{"compound": "ordered Mg0.75Zn0.25O", "space_group": "P4/mmm", "system": "biaxial ε∥ = -2.4%, (001) plane", "method": "DFT-PBEsol", "C33 [GPa]": 255.0, "C44 [GPa]": 123.2, "strain energy [meV per atom]": 12.09, "mean in-plane stress (negative in compression) [GPa]": -8.584, "Poisson's ratio from the Hill-averaged bulk and shear moduli": 0.236, "polycrystalline longitudinal elastic wave velocity vl [km s⁻¹]": 8.669}
{"compound": "rock salt CaS", "space_group": "Fm-3m", "system": "biaxial ε∥ = +1.6%, (111) plane", "method": "DFT-PBEsol", "frequency of the lowest Γ-point optical mode (negative values denote imaginary frequencies) [cm^-1]": 218.9, "isotropic average of the lattice thermal conductivity tensor at 300 K [W/m-K]": 22.73, "phonon thermal conductivity κph in the plane normal to c at 300 K [W/m-K]": 22.58, "c-axis lattice thermal conductivity at 300 K [W/m-K]": 23.02, "average lattice thermal conductivity of the isotopically pure crystal at 300 K [W/m-K]": 24.32}
{"compound": "antifluorite Na2Se", "system": "biaxial ε∥ = -0.5%, (111) plane", "method": "DFT-r2SCAN", "computed direct band gap [eV]": 2.693}
{"compound": "TaZnCsTe4", "space_group": "I-4", "method": "DFT-HSE06", "computed min. direct gap [eV]": 2.10}